compound  symmetry  system  theory  result
Cm InGa3N4(010) [wurtzite (11-20)] on Cmcm Ta3N5(110)  -  -  r²SCAN+rVV10 with HSE06 band edges  valence offset (film less substrate) -0.27 eV; conduction offset (film less substrate) -0.31 eV
ordered Ta0.5Nb0.5Mo3  P4/mmm, tetragonal  2 + 2 superlattice  MACE-MPA-0 (machine-learned potential)  volume 16.3 Å³/atom
Al7Si4  P-3  no spin  r²SCAN  formation energy 0.08 eV/atom
RbB5O6(OH)4·2H2O  Aea2  -  HSE  calculated band gap 7.50 eV
AgVICl6  P1, triclinic  -  r²SCAN+rVV10 shifted to the HSE06 gap  refractive index at long wavelengths 2.16; electronic permittivity 4.66; refractive index at 589 nm 2.43; birefringence at long wavelengths 0.509; birefringence at 589 nm 0.735; onset of direct absorption at 1 per μm 1.98 eV
Ti4ZnGeC2  P-6m2, hexagonal  -  r²SCAN  calculated band gap 0.00 eV
ordered MoGe0.5Si0.5  P-6m2, hexagonal  -  r²SCAN  volume 15.3 Å³/atom
cristobalite-type BAsO4  I-4, tetragonal  at 600 K  r²SCAN  lattice thermal conductivity 16 W/(m K); isotopically pure lattice thermal conductivity 16 W/(m K); lattice thermal conductivity in 100 nm grains 11 W/(m K); lattice thermal diffusivity 5.4 mm²/s; isochoric heat capacity 3.04 MJ/(m³ K); heat capacity weighted anharmonic linewidth percent of frequency 1.7
MgNbIrZn  F-43m, cubic  -  r²SCAN  energy above hull 50 meV/atom; cohesive energy 4.58 eV/atom; density 9.97 g/cm³; formation energy with spin-orbit coupling -0.395 eV/atom
NiCuSi  P21/m  -  r²SCAN  volume 11.7 Å³/atom
CoAuCu  P3m1, trigonal  +3% biaxial strain in the (11-20) plane, other dimensions held  r²SCAN  lowest optical phonon at the zone centre (negative if imaginary) 44.58 cm⁻¹
V13Rh3  Amm2, orthorhombic  -  r²SCAN  resistivity times mean free path along worst axis 11.9 ×10⁻¹⁶ Ω m²
GeSiON2  P21, monoclinic  at 600 K  r²SCAN  frequency below which heat is carried (50%) 77 cm-1; frequency below which heat is carried (90%) 174 cm-1
GaAlS2Se  Cm, monoclinic  +2.4% uniaxial strain along [010], other dimensions held  GGA-PBEsol  calculated band gap 1.69 eV
ZrSiSb  P4/nmm  -  r²SCAN  resistivity times mean free path along worst axis 50.5 ×10⁻¹⁶ Ω m²
ordered Hf0.5Zr0.5SSe  Cm, monoclinic  +1% uniaxial strain along [010]  HSE06+D3  calculated band gap 1.34 eV